Simulation summary

| Formula | Symmetry | Method | Result |
|---|---|---|---|
| EuCu2Sn2 | C2/m | r²SCAN | cell volume V (Z = 2) 215.2 Å³ |
| BeICl | C2/m | r2SCAN+rVV10 | cell volume V (Z = 4) 363.5 Å³; volume per atom 30.29 Å³ |
| Li3TaSe2Te2 | Cm | MACE-MPA-0 (machine-learned potential) | cell volume V 540.8 Å³; number of formula units Z 2 |
| CuPt2W | Pmmm | HSE | cell volume V 57.50 Å³; number of formula units Z 1 |
| bcc Mg | - | GGA-PBEsol | cell volume V (2 atoms) 44.87 Å³ |
| O6Sr2TaTl | Fm-3m | HSEsol | cell volume V 557.4 Å³; number of formula units Z 4 |
| NiAs-type PtSb | P6_3/mmc | PET-OMAD-S (machine-learned potential) | cell volume V 82.35 Å³; number of atoms in the cell 4 |
| Ca5O6Zn | C2/m | r²SCAN | cell volume V 313.2 Å³; number of formula units Z 2 |
| AsBeBiCs4 | P2_1/m | r2SCAN+rVV10 | cell volume V (Z = 2) 654.5 Å³; volume per atom 46.75 Å³ |
| BaZnCu2 | C2/m | PET-OMAD-S (machine-learned potential) | cell volume V (Z = 2) 172.9 Å³; volume per atom 21.62 Å³ |
| Cr2MoN3 | P-62c | SevenNet-l3i5 (machine-learned potential) | cell volume V (Z = 2) 106.6 Å³; volume per atom 8.881 Å³ |
| HfS2Se2W | P3m1 | PBE+D3(BJ) | cell volume V 246.4 Å³; number of atoms in the cell 12 |
| Cr2N | P-31m | HSE | cell volume V 99.63 Å³; number of formula units Z 3 |
| BLiPt3 | P-62m | r²SCAN | cell volume V (Z = 3) 206.5 Å³ |
| Al4CoNi3 | Im-3m | EAM (force field) | cell volume V 184.5 Å³; number of formula units Z 2 |
| C14 Laves phase Fe2Ti | - | MACE-MPA-0 (machine-learned potential) | cell volume V (Z = 4) 154.9 Å³; volume per atom 12.91 Å³ |
| PdS2 | R-3m | HSE06+D3 | cell volume V (hexagonal axes, 9 atoms) 165.2 Å³; volume per atom 18.36 Å³ |
| HfInNb | I4mm | r²SCAN | cell volume V 122.5 Å³; number of formula units Z 2 |
| BiLaO9W2 | C2/c | r²SCAN | cell volume V 1782 Å³; number of atoms in the cell 104 |
| LuO4P | P4/nbm | GGA-PBEsol | cell volume V 124.3 Å³; number of formula units Z 2 |
| Ca2Ge2Ir | C2/m | r²SCAN | cell volume V (20 atoms) 428.6 Å³; volume per atom 21.43 Å³ |
| Br2CdF2Rb2 | I4/mmm | WC | cell volume V (14 atoms) 351.2 Å³ |
| AlInS3 | R32 | r2SCAN+D3(BJ) | cell volume V (hexagonal axes) 583.1 Å³; number of atoms in the cell 30 |
| HfMgN2 | I4_1/amd | r2SCANh | cell volume V 177.9 Å³; number of atoms in the cell 16 |
| AlMg2Rh2 | P4/mbm | r²SCAN | cell volume V (10 atoms) 163.7 Å³ |
| SrPb2(PF6)F5 | P1 | r2SCAN+rVV10 | cell volume V 235.8 Å³; number of atoms in the cell 15; volume per atom 15.72 Å³ |
| SiSn | Cm | PET-OMAD-S (machine-learned potential) | cell volume V (20 atoms) 534.0 Å³; volume per atom 26.70 Å³ |
| AsCa4OP | I4mm | GGA-PBEsol | cell volume V 302.5 Å³; number of formula units Z 2 |
| AlCs2H6Tl | Fm-3m | r²SCAN | cell volume V (Z = 4) 688.8 Å³; volume per atom 17.22 Å³ |
| Y3Pt8In | R3m | r²SCAN | cell volume V (hexagonal axes) 665.6 Å³; number of atoms in the cell 36; volume per atom 18.49 Å³ |
| AsCs5Mo4O16 | P1 | r²SCAN | cell volume V 1140 Å³; number of atoms in the cell 52; volume per atom 21.92 Å³ |
| rock salt GeSe | Fm-3m | GGA-PBEsol | cell volume V (Z = 4) 171.4 Å³; volume per atom 21.42 Å³ |